Calculations on Bi₂OS₂ (space group Ibam, No. 72) with r2SCAN+rVV10 shifted to the HSE06 gap yield a calculated blueshift of the absorption onset from the bandgap of 0.40 eV, a direct absorption onset at α = 10 μm⁻¹ of 2.51 eV, a direct contribution to the absorption coefficient at 589 nm of 0.00 per μm and a theoretical maximum power conversion efficiency of a 0.5 μm thick solar cell from direct absorption of 13.0 %.